Q: What does r²SCAN+SOC give for electrons in ZnInAlSe4 (I-4)?
A: The thermopower S with 1e+18 carriers/cm³ at room temperature is -286 uV/K, the thermopower S with 1e+19 carriers/cm³ at room temperature is -116 uV/K and the thermopower S with 1e+20 carriers/cm³ at room temperature is -32 uV/K.

Q: What does HSE06+SOC give for n-type carriers in Ba3MgO6Pt (R-3c, rhombohedral) (remark: The electrons are so heavy that they may hop rather than move in bands, which the calculation assumes)?
A: The thermopower S with 1e+18 carriers/cm³ at room temperature is -778 uV/K, the thermopower S with 1e+19 carriers/cm³ at room temperature is -580 uV/K, the thermopower S with 1e+20 carriers/cm³ at room temperature is -382 uV/K and the thermopower S with 1e+21 carriers/cm³ at room temperature is -190 uV/K.

Q: What does r²SCAN+SOC give for free holes in Ga2Rh2Sr (Fddd, orthorhombic) (remark: The undoped crystal's own electrons and holes change the coefficient by 10 μV/K or more up to 10¹⁹ per cm³ at 300 K, up to 10²⁰ at 600 K and up to 10²¹ at 900 K, and the second set's often at heavier doping and lower temperature too. Those values, of which some even have their sign reversed, hang on the gap, and on giving electrons and holes the same relaxation time. HSE06 gives these bands a gap of 0.05 eV)?
A: The thermopower S with 1e+18 carriers/cm³ at room temperature is -61 uV/K, the thermopower S with 1e+19 carriers/cm³ at room temperature is 57 uV/K, the thermopower S with 1e+20 carriers/cm³ at room temperature is 131 uV/K and the thermopower S with 1e+21 carriers/cm³ at room temperature is 66 uV/K.

Task: estimate the HSE06+SOC result for n-type carriers in magnesium silicon phosphide (Pna2_1, orthorhombic).
Answer: thermopower S with 1e+18 carriers/cm³ at room temperature -585 uV/K, thermopower S with 1e+19 carriers/cm³ at room temperature -389 uV/K, thermopower S with 1e+20 carriers/cm³ at room temperature -212 uV/K and thermopower S with 1e+21 carriers/cm³ at room temperature -71 uV/K

Q: What does r²SCAN+SOC give for free holes in Ge3S4Sn (Pm, monoclinic) (remark: The undoped crystal's own electrons and holes change the coefficient by 10 μV/K or more up to 10¹⁸ per cm³ at 900 K, and the second set's often at heavier doping and lower temperature too. Those values hang on the gap, and on giving electrons and holes the same relaxation time. r2SCAN usually makes a gap too narrow. HSE06 gives these bands a gap of 1.45 eV)?
A: The thermopower S with 1e+18 carriers/cm³ at room temperature is 575 uV/K, the thermopower S with 1e+19 carriers/cm³ at room temperature is 379 uV/K, the thermopower S with 1e+20 carriers/cm³ at room temperature is 202 uV/K and the thermopower S with 1e+21 carriers/cm³ at room temperature is 68 uV/K.

Task: estimate the r²SCAN+SOC result for holes in KSb4F13 (I4/m) (remark: The holes are so heavy that they may hop rather than move in bands, which the calculation assumes).
Answer: thermopower S with 1e+18 carriers/cm³ at room temperature 724 uV/K, thermopower S with 1e+19 carriers/cm³ at room temperature 526 uV/K, thermopower S with 1e+20 carriers/cm³ at room temperature 328 uV/K and thermopower S with 1e+21 carriers/cm³ at room temperature 134 uV/K

Task: estimate the HSE06+SOC result for free holes in Cd3HgTe4 (P-4m2, tetragonal).
Answer: thermopower S with 1e+18 carriers/cm³ at room temperature 454 uV/K, thermopower S with 1e+19 carriers/cm³ at room temperature 260 uV/K, thermopower S with 1e+20 carriers/cm³ at room temperature 98 uV/K and thermopower S with 1e+21 carriers/cm³ at room temperature 33 uV/K

Q: What does r²SCAN+SOC give for holes in La3SbO3 (C2/m) (remark: The undoped crystal's own electrons and holes change the coefficient by 10 μV/K or more up to 10¹⁸ per cm³ at 900 K, and the second set's often at heavier doping and lower temperature too. Those values hang on the gap, and on giving electrons and holes the same relaxation time. r2SCAN usually makes a gap too narrow. HSE06 gives these bands a gap of 1.26 eV)?
A: The thermopower S with 1e+18 carriers/cm³ at room temperature is 548 uV/K, the thermopower S with 1e+19 carriers/cm³ at room temperature is 352 uV/K, the thermopower S with 1e+20 carriers/cm³ at room temperature is 175 uV/K and the thermopower S with 1e+21 carriers/cm³ at room temperature is 41 uV/K.